First-principles data

## cubic V (Pm$\bar{3}$n, No. 223)
PBEsol results
unit cell volume: 105.8 Å³
number of atoms in the cell: 8
volume per atom: 13.22 Å³

## orthorhombic BaIn$_2$Te$_4$ (Cccm, No. 66)
r2SCAN+rVV10 results
unit cell volume (28 atoms): 1057 Å³

## monoclinic LaAu$_2$Sn$_2$ (P2$_1$/m, No. 11)
HSE06 results
unit cell volume: 244.0 Å³
number of atoms in the cell: 10

## rhombohedral SiClF$_3$ (R3m, No. 160)
r2SCAN results
unit cell volume (hexagonal axes): 322.7 Å³
number of formula units Z: 3

## NiPd3 (Pm-3m)
PBEsol results
unit cell volume: 54.54 Å³
number of atoms in the cell: 4

## ReRhPt (Pnma)
LDA results
unit cell volume: 167.2 Å³
number of atoms in the cell: 12

## tetragonal GeO$_2$ (I4/m, No. 87)
PBEsol results
unit cell volume (Z = 8): 276.0 Å³

## rhombohedral CaCoNi$_3$O$_8$ (R$\bar{3}$m, No. 166)
HSE06 results
unit cell volume (hexagonal axes): 446.4 Å³
number of atoms in the cell: 39

## tetragonal ScNb$_2$Mn$_3$ (P4/mmm, No. 123)
r2SCAN results
unit cell volume: 103.4 Å³
number of formula units Z: 1

## orthorhombic MgPbO$_2$ (Amm2, No. 38)
MACE-MPA-0+D3(BJ) (machine-learned potential) results
unit cell volume (Z = 2): 114.9 Å³
volume per atom: 14.36 Å³

## Sn2AsTe (R-3m)
r2SCAN results
unit cell volume (hexagonal axes): 330.7 Å³
number of atoms in the cell: 12

## In4NPAs2 (R3m)
r2SCAN results
unit cell volume (hexagonal axes): 585.0 Å³
number of atoms in the cell: 24

## cubic ZrRuRhGa (F$\bar{4}$3m, No. 216)
MS0 results
unit cell volume (16 atoms): 243.8 Å³

## cubic Eu$_3$In$_3$Bi$_4$ (I$\bar{4}$3d, No. 220)
PBE+U results
unit cell volume: 1363 Å³
number of atoms in the cell: 40

## monoclinic PbSe$_3$ (P2$_1$/m, No. 11)
LDA results
unit cell volume: 218.7 Å³
number of formula units Z: 2

## cotunnite HfO2 (Pnma)
r2SCAN results
unit cell volume (Z = 4): 117.2 Å³

## rhombohedral ZnIn$_4$P$_4$S (R3m, No. 160)
r2SCAN results
unit cell volume (hexagonal axes): 741.0 Å³
number of formula units Z: 3

## tetragonal Ta$_5$WRu$_4$ (P4/mmm, No. 123)
HSE06 results
unit cell volume (Z = 1): 158.3 Å³

## tetragonal PbO$_2$ (I4$_1$/amd, No. 141)
HSE06 results
unit cell volume: 188.5 Å³
number of formula units Z: 4

## rhombohedral Lu$_8$O$_8$H$_7$F (R3m, No. 160)
r2SCAN results
unit cell volume (hexagonal axes): 848.5 Å³
number of formula units Z: 3

## rhombohedral CoGeO$_3$ (R32, No. 155)
HSE06 results
unit cell volume (hexagonal axes): 292.4 Å³
number of atoms in the cell: 30
volume per atom: 9.747 Å³

## columbite TiO$_2$
Buckingham (force field) results
unit cell volume: 120.1 Å³
number of formula units Z: 4

## InCdAs2 (P2/m)
BEEF-vdW results
unit cell volume: 105.2 Å³
number of atoms in the cell: 4

## monoclinic ordered Sn$_{0.5}$Ge$_{2.5}$N$_4$ (Pm, No. 6)
r2SCAN results
unit cell volume: 182.5 Å³
number of atoms in the cell: 14